At the r2SCAN+rVV10 level, a random alloy of Bi0.5Tb1.5S3 (space group Pnma) shows a mean Bi–S NN distance of 2.87 Å and a mean Tb–S NN distance of 2.82 Å.
At the r2SCAN+rVV10 level, Li₂CaSiO₄(001) (space group I4̄2m) (remark: may be polar) shows a surface energy of 2.37 J/m².
At the r2SCAN+U level, mullite-type PrMn₂O₅ shows a net non-4f magnetic moment of 0.00 μB per formula unit.
According to DFT-r2SCAN, NaTmP₂O₇ (space group C2) has an electron effective mass of 0.50 mₑ.
According to DFT-r2SCAN, BaAu₄ intermetallic (space group C2/m) has a Ba-5d N(E_F) per eV per Ba atom of 0.27 and an Au-5d N(E_F) per eV per Au atom of 0.058.
At the DFT-r2SCAN level, NaHoO₂ (sodium holmium oxide) (space group C2/m) (P2/m order with 50% unlike pairs) shows a largest single-site spin moment (m_max) of 3.934 Bohr magnetons and a ΔE relative to the R3̄m configuration of 0.000 meV/atom.
At the r2SCAN+rVV10 level, a film of ZnIn₂Te₄(100) on BP(100) shows a shortest nearest-neighbor distance across the interface of 2.21 Å and an interface dipole of -0.126 eV.
According to DFT-r2SCAN, La₂Pd₃Si (lanthanum palladium silicide) (space group Pmm2) has a Pd–Si nearest-neighbor distance of 2.42 Å, a NN Pd–Pd separation of 2.71 Å and a La–Pd nearest-neighbor distance of 3.10 Å.
According to DFT-r2SCAN, Nb4CuGaC2 (space group P-6m2) has an optical absorption per unit volume of a small spherical particle in water between 400 and 700 nm of 12 μm²/μm³ and an optical absorption per unit volume of a small spherical particle in water between 700 and 1350 nm of 4.7 μm²/μm³.
At the r2SCAN+rVV10 level, MnAl₂Te₄ (manganese aluminum telluride) (space group I4̄) shows an electron effective mass of 1.50 mₑ.
According to vdW-DF3-opt1, CaC₂ (calcium carbide) (space group P4₂/mnm) has a lowest optical phonon frequency at Γ (imaginary shown as negative) of -89.11 cm⁻¹.
At the DFT-r2SCAN level, LaNiIr intermetallic (space group Imma) shows a DOS(E_F) (with SOC) of 0.65 per eV per atom and an E_coh (SOC) of 5.50 eV atom⁻¹.
At the r2SCAN+rVV10 level, a film of Ru₄Si₃(001) on Cs₂O(0001) shows a shortest nearest-neighbor distance across the interface of 3.19 Å and an interface dipole of 3.07 eV.
At the DFT-r2SCAN level, ScHf₂Fe₉ intermetallic (space group R3̄m) shows a heat of formation of -0.15 eV atom⁻¹.
At the PET-OMat-S (machine-learned potential) level, Ba2In7Sn (space group P-4m2) shows a modulus of rigidity (Hill average) of 7.06 GPa, a Hill-averaged Young's modulus of 19.81 GPa, a C11 of 38.69 GPa, a C12 of 30.79 GPa, a C13 of 30.05 GPa and a C33 of 47.78 GPa.
According to r2SCAN+rVV10, a film of Li₂Se(110) on trigonal SiO₂(011̄1) has a shortest nearest-neighbor distance across the interface of 1.79 Å.
At the r2SCAN with HSE06 band edges level, a Sn-on-Cd antisite defect in CdSnF₆ (cadmium tin fluoride) (space group R3̄) (remark: further charges may be stable) shows a free-to-bound emission linewidth at 300 K (hole capture in charge state 0) of 0.80 eV.
At the DFT-r2SCAN level, RhPSe (space group Pbca) shows a heat of formation of -0.75 eV atom⁻¹.
According to DFT-r2SCAN, Zr5Co2Ir (space group I4/mcm) has a cobalt electric field gradient (V_zz) of 5.04 ×10²¹ V/m², an EFG asymmetry parameter η at the Co site of 0.17, an absolute value of eQV_zz/h at the cobalt nucleus of 51.2 MHz and a highest NQR transition frequency for Co of 10.9 MHz.
According to DFT-r2SCAN, Sr2MgGa3Ge4 (space group P-4m2) has a ⟨ε_2^inter⟩ (800–2500 nm) of 17.
At the DFT-r2SCAN level, Ca₆Pd₅Pt intermetallic (space group Cmmm) shows a bare intraband plasma frequency ħω_p of 3.86 eV, an energy of the lowest-lying plasmon of 9.90 eV, a LSPR quality factor −ε′/ε″ (λ = 633 nm) of 1.3, a percentage of solar radiation absorbed by an opaque slab of 31 %, a visible light transmission (VLT) through a 10 nm film of 46 % and a spectral extent of optical hyperbolicity of 0.00 eV.
According to DFT-PBEsol, Ag (space group R3̄m) has a near-Fermi-level density of states (DOS, window half-width ≈ 0.2 eV) of 0.280 states/eV per atom, a direction-averaged ω_p of 8.961 eV, an ω_p (basal plane) of 8.931 eV, a ħω_p,c of 9.020 eV, a direction-averaged resistivity scaling figure of merit (ρ_0λ) of 8.426 10⁻¹⁶ Ω m² and a (ρλ)_ab of 8.266 10⁻¹⁶ Ω m². Measurements on Ag (Fm-3m) find a plasma energy of 9.1 eV (300 K, infrared Drude fit), a plasma energy of 9 eV (approximate, Drude plasma energy) and a plasma energy of 8.81 eV.
According to QSGW, TiRuAl₂ intermetallic (space group F4̄3m) (+2.25% biaxial strain in the (111) plane, other dimensions held) has a calculated bandgap energy of 0.58 eV.
According to r2SCAN+rVV10, CsSnSeS2 (space group P-1) has an energy above the convex hull of 0.0 meV/atom, a crystal binding energy relative to isolated atoms of 3.48 eV atom⁻¹, a mass density of 4.22 g/cc and a formation energy per atom including spin-orbit coupling of -0.861 eV atom⁻¹.
According to r2SCAN + spin-orbit coupling, Ba4Mg(CN2)4F2 (space group P21/c) has a r2SCAN band gap with spin-orbit coupling of 4.18 eV.
According to DFT-r2SCAN, ScOsH₅ (scandium osmium hydride) (space group Cmcm) has an average QTAIM atomic volume of Sc of 10.1 Å³, an average QTAIM atomic volume of Os of 17.0 Å³ and an average QTAIM atomic volume of H of 5.4 Å³.
According to r2SCAN with HSE06's shift, amorphous 72TiO₂-28BaO (mol%) (remark: a learned potential made the glass) has a calculated Tauc-plot optical bandgap of 4.309 eV and a n (λ = 633 nm) of 2.154.
According to rVV10, C8H9N3O2Se2 (space group P-1) (on the lattice of C8H9N3O2S2) has a modulus of rigidity (Hill average) of 8.67 GPa, a Hill-averaged Young's modulus of 23.25 GPa and a ν_H of 0.340.
At the r2SCAN with HSE06 band edges level, Al replacing Hf in Ca₆HfO₈ (calcium hafnium oxide) (space group Fm3̄m) shows an E_ZPL (electron capture, initial charge 0) of 4.32 eV, a Franck-Condon shift d_FC for capture of an electron by a center of charge 0 of 1.31 eV, an average vibrational quantum for electron capture by a centre of charge 0 of 56 meV, a lower-bound Huang-Rhys factor for capture of an electron by the defect with charge 0 of 23.3, a classical barrier height E_b for radiationless electron capture at defect charge 0 of 1.72 eV and a photoluminescence peak energy for radiative recombination of a conduction-band electron with the defect in charge state 0 of 3.01 eV.
At the PET-OMat-S (machine-learned potential) level, Zn4S2SeTe (space group P-4m2) shows a C44 of 35.21 GPa, a ν_H of 0.294, a longitudinal wave speed c_L in a polycrystal of 4.415 km/s, a S-wave velocity of the polycrystalline material of 2.386 km/s and an elastic-constant Debye temperature T_D of 277.8 K.
According to DFT-r2SCAN, Ti₂MoCu intermetallic (space group P4/mmm) has an imaginary part of the interband dielectric function at 0.5 eV of 79, an imaginary part of the interband dielectric function at 0.75 eV of 51, an imaginary part of the interband dielectric function at 1 eV of 27, an imaginary part of the interband dielectric function at 1.25 eV of 22, an imaginary part of the interband dielectric function at 1.5 eV of 21 and an imaginary part of the interband dielectric function at 2 eV of 27.
At the Stillinger-Weber (force field) level, ZnHgSeTe (space group P3m1) (-1.5% biaxial strain in the (001) plane) shows a lowest optical phonon frequency at Γ (imaginary shown as negative) of 29.14 cm⁻¹.